Computed values

monoclinic ScZrCu3 in C2/m by DFT-r2SCAN => calculated band gap 0.00 eV
Sn–InGaP2(001) interface by r²SCAN with HSE06 band edges (remark: this method failed a lab check: a barrier's change between two contacts on one III–V crystal; this method failed a lab check: a barrier's change between two nitrides or other such compounds on Si or Ge) => electron barrier 0.67 eV, hole barrier 1.06 eV
tetragonal Ba2Pd3CuSb4 in P-4m2 by DFT-r2SCAN => electrons per atom (filled shells, Sb 5s) 1.7, band centre from the Fermi level (filled shells, Sb 5s) -9.43 eV, electrons per atom (filled shells, Sb 5p) 3.8, band centre from the Fermi level (filled shells, Sb 5p) -2.99 eV
trigonal Sr2Rh12P7 in P-3 by DFT-r2SCAN => states at the Fermi level per eV per atom of its element (Sr 4d) 0.24, states at the Fermi level per eV per atom of its element (Rh 4d) 0.79, states at the Fermi level per eV per atom of its element (P 3p) 0.30
orthorhombic CsNpSF2 in Cmcm by DFT-HSE06 => calculated gap of one spin 3.54 eV
cubic ZrB12 in Fm-3m by HSEsol => lattice constant a 7.344 Å [experimental value: a = 7.408 Å (cubic)]
orthorhombic NbCuSi in Pnma, (210) slab by DFT-r2SCAN => work function 4.66 eV
La3CuSnSe7 in P63, La on Sn's site, in the growth that favours it most by r²SCAN+rVV10 with HSE06 band edges => formation energy with Fermi level at valence band top (charge 0) 2.78 eV, formation energy with Fermi level at valence band top (charge -1) 2.83 eV